First-principles data

Calculations on InGaAlP3 [P3m1] with r2SCAN yield a V/N of 22.1 A^3/atom.

With r2SCAN+rVV10, we obtain for the bismuth gallium selenide Bi3GaSe6 [C2, monoclinic] a computed band-gap energy of 1.14 eV.

With r2SCAN+U, we obtain for the mercury manganese fluoride HgMnF6 [R-3, rhombohedral] an E_f of -2.21 eV/atom.

Calculations on Fe4O(BO3)3 [P1, triclinic] with r2SCAN+U yield a maximum local magnetic moment of 4.03 μ_B, a net magnetization of 0.06 T and a FM stabilisation energy against the most favourable competing order of -131.1 meV per magnetic atom.